Simulation summary

Crystal	Space group	System	Functional	Mean lattice thermal conductivity at 300 K by the Boltzmann equation in r2SCAN, with one element's mass changed [W/(m K)]	Lattice thermal conductivity in its best direction at 300 K by the Boltzmann equation in r2SCAN, with one element's mass changed [W/(m K)]	Lattice thermal conductivity in its worst direction at 300 K by the Boltzmann equation in r2SCAN, with one element's mass changed [W/(m K)]	Ratio of the best direction's lattice thermal conductivity to the worst's at 300 K by the Boltzmann equation in r2SCAN, with one element's mass changed	Mean lattice thermal conductivity with one isotope of each element at 300 K by the Boltzmann equation in r2SCAN, with one element's mass changed [W/(m K)]	Mean width of the phonons, as a share of their frequency, at 300 K by the Boltzmann equation in r2SCAN, with one element's mass changed [%]
orthorhombic Rb2SiAs2	Ibam	temperature: 300, mass of: Rb, mass: 300.0	Boltzmann equation in r2SCAN+rVV10, with Rb's mass set to 300	1.33	2.61	0.59	4.42	1.34	2.59